First-principles data

Compound, Space group, System, Method, Remark, Result
Ba3SnTi2O9, P-3m1, -, GGA-PBEsol, doubtful, harmonic average of the effective mass of holes over crystal directions 1.098 m0
Ge2SeTe, Pmc21, -, rev-vdW-DF2, -, harmonic average of the effective mass of holes over crystal directions 0.291 m0; G_Hill 14.40 GPa; E_VRH 36.57 GPa; Poisson's ratio ν_H in the Hill approximation 0.270
HfSi2O6, C222, at 20 GPa, GGA-PBEsol, -, harmonic average of the effective mass of holes over crystal directions 1.108 m0
Al2SeSCl2, Pm, "+2.4% uniaxial strain along [010], other dimensions held", LDA, doubtful, harmonic average of the effective mass of holes over crystal directions 1.592 m0
MgHg3O4, Cmcm, -, GGA-PBEsol, -, harmonic average of the effective mass of holes over crystal directions 4.006 m0
sperrylite (platinum diarsenide), -, -, TASK, -, harmonic average of the effective mass of holes over crystal directions 0.195 m0
CdPb4Se5, I4/mmm, -, optPBE-vdW, -, harmonic average of the effective mass of holes over crystal directions 0.273 m0
CH3N3O2Se, P-1, on the lattice of CH3N3O2S, HSE06+D3, doubtful, harmonic average of the effective mass of holes over crystal directions 3.294 m0
K3NbSe4, I-43m, -, GGA-PBEsol, -, harmonic average of the effective mass of holes over crystal directions 0.943 m0; C11 38.25 GPa; C12 5.17 GPa; C44 -3.88 GPa
NaLiH2S2, C2, -, MS-PBEl, -, harmonic average of the effective mass of holes over crystal directions 1.747 m0
Ti3Pt2NiSi3, P3m1, "+2% uniaxial strain along [11-20], other dimensions held", GGA-PBEsol, doubtful, harmonic average of the effective mass of holes over crystal directions 1.648 m0
KNaLi2Be4SbP3, Cm, -, GGA-PBEsol, doubtful, harmonic average of the effective mass of holes over crystal directions 0.323 m0